Compound & Symmetry & Functional & Remark & Total magnetic moment [μB per formula unit] \\
\hline
Th3B2N3 & Cmmm & r2SCAN+rVV10 & - & 0.00 \\
cubic SnPb & F$\bar{4}$3m & r2SCAN+rVV10 & - & 0.00 \\
V4Mo3Al & P4/mmm & DFT (PBEsol) & - & 0.00 \\
orthorhombic Co$_3$SrO$_4$ & Cmmm & WC & another spin order may be lower & 5.08 \\
rhombohedral WTaKO$_6$ & R3 & DFT (r2SCAN) & - & 0.00 \\
tetragonal MnLiPO$_4$ & P$\bar{4}$2c & LAK & another spin order may be lower & 5.00 \\
trigonal Cr$_3$LuLiO$_8$ & P3m1 & PBE+U & another spin order may be lower & 6.01 \\
hexagonal PtMoSi & P$\bar{6}$2m & DFT (PBE) & - & 0.00 \\
orthorhombic FeCa$_6$N$_5$ & Pbcm & DFT (r2SCAN) & - & 0.00 \\
rhombohedral ZrGa$_2$ZnN$_4$ & R3m & DFT (PBEsol) & - & 0.00 \\
monoclinic ScTeI & P2$_1$/m & r2SCAN+D4 & - & 0.00 \\
monoclinic MoSI & C2/m & r2SCAN+rVV10 & - & 0.00 \\
AlNiF6 & R-3 & hybrid DFT (HSE06) & other calculations of this phase find no net moment & 3.00 \\
orthorhombic Cu$_8$Sr$_3$BaO$_{16}$ & Cmmm & DFT (PBEsol) & - & 0.00 \\
monoclinic Mn$_2$MgF$_6$ & C2/m & DFT (PBE) & - & 5.00 \\
orthorhombic In$_8$Ca$_3$Li$_3$ & Immm & r2SCAN+rVV10 & - & 0.00 \\
tetragonal Ti$_2$PdO$_6$ & P4$_2$/mnm & r2SCAN+U & - & 0.00 \\
MgInCl3 & Pm-3m & DFT (r2SCAN) & - & 0.00 \\
tetragonal Al$_2$TiSi & I$\bar{4}$m2 & DFT (PBE) & - & 0.00 \\
orthorhombic AmMnSe$_3$ & Cmcm & DFT (r2SCAN) & - & 10.0 \\
tetragonal Sn$_2$Ag$_5$Cl$_9$ & I4/mmm & DFT (r2SCAN) & - & 0.00 \\
orthorhombic Ge$_2$ON$_2$ & Pnnm & DFT (r2SCAN) & - & 0.00 \\
Cu2PaTe3 & Cmcm & vdW-DF-cx & the magnetic order is undecided & 0.99 \\
cubic Na$_2$O & Fm$\bar{3}$m & DFT (r2SCAN) & - & 0.00 \\
hexagonal W$_{17}$PbSe$_{36}$ & P$\bar{6}$m2 & r2SCAN+rVV10 & the magnetic order is undecided & 2.00 \\
Ni2GaOF5 & I41md & r2SCAN+U & - & 0.00 \\
orthorhombic PuI$_3$ & Cmcm & r2SCAN+rVV10 & - & 5.0 \\
monoclinic Cd$_2$Ge$_2$As$_3$N & C2 & DFT (r2SCAN) & - & 0.00 \\
KTiHf2O6 & Amm2 & revTPSS & another spin order may be lower & 1.0 \\
CrCo & Pm-3m & DFT (PBEsol) & doubtful; another spin order may be lower & 2.90 \\
orthorhombic Li$_2$Si$_5$O$_{11}$ & Aem2 & r2SCAN+rVV10 & - & 0.00 \\
L12-ordered Fe$_3$Pd & - & DFT (PBE) & - & 8.64 \\